Formula; Space group; System; Functional; Remark; Result
AgMn5I12; C2/m; -; r²SCAN+U+rVV10; -; "average Bader charge of Ag 0.43 e; average Bader charge of Mn 1.21 e; average Bader charge of I -0.54 e"
Y2AlSn; #38; -; r2SCAN; -; "average Bader charge of Y 1.52 e; average Bader charge of Al -0.85 e; average Bader charge of Sn -2.19 e"
Cs3NbPoS3; #160; -; r²SCAN+rVV10; -; "formation energy relative to the convex hull 86 meV/atom; E_coh 3.88 eV per atom; ρ 4.18 g/cm^3; energy of formation including the spin-orbit interaction -1.265 eV per atom"
C16H12ClFO3S; P-1; -; r²SCAN+rVV10 shifted to the HSE06 gap; -; "E_onset (direct absorption, α = 1/μm) 4.24 eV; calculated absorption edge offset above Eg 0.01 eV; E_onset (direct absorption, α = 10/μm) 4.32 eV; α_direct at λ = 589 nm 0.00 per μm; ideal PCE at 0.5 μm absorber thickness (direct transitions only) 0.0 %"
In2S; #166; -; HISS; -; electronic DOS in a window of about ±0.4 eV centered on the Fermi energy 0.285 states/eV per atom
CuBrCl; #8; -; r²SCAN+rVV10; -; formation energy per atom -0.61 eV per atom
W3C2; P31m; -; r2SCAN; -; formation energy per atom 0.03 eV per atom
AgGeSiP3; #8; Ag vacancy defect (Vac_{Ag}), in the growth limit that most favours this defect; r²SCAN with HSE06 band edges; -; formation energy with the Fermi level at midgap 0.34 eV
monolayer SnSe on Zn(10-10); -; -; r²SCAN+rVV10 with HSE06 band edges; this method failed a lab check: a barrier's change between two contacts, against spectra; "n-SBH 0.762 eV; p-SBH 0.783 eV"
Ru2TaAl; #123; -; r2SCAN; -; "real dielectric function ε1(633 nm) 22; optical dielectric constant (imaginary part, 633 nm) 17"
LaGa3; #194; -; r2SCAN; -; "reflectance at 450 nm 61 %; reflectance at 550 nm 64 %; reflectance at 633 nm 69 %; reflectance at 650 nm 69 %"
BaSrCu2Se2F2; #99; -; r²SCAN+SOC; -; undoped Seebeck coefficient at 900 K in the density-of-states scattering model -948 μV K⁻¹
GaSi2PO2N4; #1; temperature: 300; r2SCAN; -; "largest eigenvalue of κ_lat (r2SCAN, phonon BTE, T = 300 K) 45.71 W/m·K; mean κ_lat at room temperature with no phonon–isotope scattering (r2SCAN phonon BTE) 41.81 W/m·K; τ_4ph⁻¹/τ_tot⁻¹ for heat-carrying modes (r2SCAN-BTE, T = 300 K) 5.9 %; Λ50 at room temperature (phonon BTE, r2SCAN) 312.4 nm; BTE-calculated LTC along the a axis at room temperature using r2SCAN 38.88 W/m·K; lattice thermal cond. κ_latt ∥ b (T = 300 K, r2SCAN, Boltzmann eq.) 36.19 W/m·K"
NbCrGe; Pnma; -; r2SCAN; -; "mean Nb Bader volume 15.7 Å³; mean Cr Bader volume 12.2 Å³; mean Ge Bader volume 18.6 Å³"
C8H12S2; Cmce; -; r²SCAN+rVV10; -; "nearest-neighbour C–H distance 1.09 Å; nearest-neighbour C–S distance 1.82 Å"
CuNiO2; #12; (10-1) slab; r²SCAN+U; -; valence band maximum below the vacuum level 5.20 eV